PBEsol gives Rb₂MgC₂O₆ (R3̄m) a bulk modulus B of 52 GPa.
r2SCAN predicts that TaNi₈ (I4/mmm) has a bulk modulus B of 228 GPa.
LDA gives HfNb3C4 (Pm-3m) a bulk modulus B of 318 GPa.
PET-OMAD-S (machine-learned potential) predicts that WC-type HfS has a bulk modulus B of 158 GPa.
PBEsol predicts that InAlN₂ (I4̄2d) has a bulk modulus B of 167 GPa.
r2SCAN gives Ba2Rh2Ir2B (Imm2) a bulk modulus B of 113 GPa.
PBE predicts that La₄MgZn₃ (Im3̄m) has a bulk modulus B of 42 GPa.
PBEsol gives AlGa₃P₂As₂ (Pm) a bulk modulus B of 78 GPa.
PET-OMAD-S (machine-learned potential) gives zinc-blende AlAs (F-43m) a bulk modulus B of 67 GPa. Experiment gives it a bulk modulus of 77 GPa (zincblende).
PET-MAD-S 1.6+D3(BJ) (machine-learned potential) predicts that LiAsCl₆ (R3̄) has a bulk modulus B of 22 GPa.
PBEsol predicts that IrCu (P6̄m2) has a bulk modulus B of 267 GPa.
PET-OMAD-S (machine-learned potential) predicts that MgGeO₂ (R3̄m) has a bulk modulus B of 136 GPa.
r2SCAN gives LiPd₂Cd (Fm3̄m) a bulk modulus B of 106 GPa.
PBEsol gives Cs3KI4 (Pm-3m) a bulk modulus B of 10 GPa.
PBEsol gives Zn₂SeTe (P4̄m2) a bulk modulus B of 58 GPa.
PBEsol gives WAs₂ (C2/m) a bulk modulus B of 165 GPa.
PET-OMAD-S (machine-learned potential) gives antifluorite K₂Se (Fm3̄m) a bulk modulus B of 16 GPa.
r2SCAN predicts that Sr2Ca2Bi2O (I4/mmm) has a bulk modulus B of 45 GPa.
r2SCAN predicts that MgCuP (Pnma) has a bulk modulus B of 101 GPa.
r2SCAN gives Cu₅Al (P6̄2m) a bulk modulus B of 156 GPa.
PET-MAD-S 1.6 (machine-learned potential) gives WMoSi4 (C2/m) a bulk modulus B of 196 GPa.
GFN1-xTB (tight binding) gives Ti₃NbN₄ (Pm3̄m) a bulk modulus B of 253 GPa.
PET-OMat-S (machine-learned potential) gives AuAg₂Ga (P6̄m2) a bulk modulus B of 87 GPa.
PET-MAD-S 1.6+D3(BJ) (machine-learned potential) gives MgZnSe₂ (P3m1) a bulk modulus B of 55 GPa.
PBE predicts that c-BP (at 10 GPa) has a bulk modulus B of 199 GPa. As measured, BP (F-43m) at ambient pressure has a bulk modulus of 173 GPa.
r2SCAN predicts that TiV₂Si₆ (C222) has a bulk modulus B of 175 GPa.
r2SCAN predicts that GdPt₅ (P6/mmm) has a bulk modulus B of 205 GPa.
PBE predicts that Ni₂ZnAl (Fm3̄m) has a bulk modulus B of 154 GPa.
PBEsol gives KYO2 (R-3m) a bulk modulus B of 88 GPa.
r2SCAN predicts that KP4N7 (Pmn21) has a bulk modulus B of 117 GPa.
PBEsol predicts that Y₄SbP₃ (Pm3̄m) has a bulk modulus B of 82 GPa.
r2SCAN gives Mo3C (R-3c) a bulk modulus B of 285 GPa.